Computed values

With DFT (PBEsol), we obtain for YCuAu2 (P4/mmm) a unit-cell volume of 73.85 Å³ and a number of atoms in the cell of 4.